{"compound": "calcium phosphide", "space_group": "Ia-3", "method": "r²SCAN", "magnetic moment per formula unit [μB]": 0.00}